- In4Co4La (P6_3/mmc): DFT-PBE cell volume V 334.8 Å³, number of formula units Z 2, volume per atom 18.60 Å³
- L10 PtFe (P4/mmm): SevenNet-l3i5 (machine-learned potential) (remark: not the ground state) cell volume V 28.14 Å³, number of atoms in the cell 2
- filled skutterudite Os4LaP12: DFT-r2SCAN cell volume V (Z = 2) 533.5 Å³
- SnSeS (Imma): PET-OMAD-S (machine-learned potential) cell volume V (24 atoms) 586.9 Å³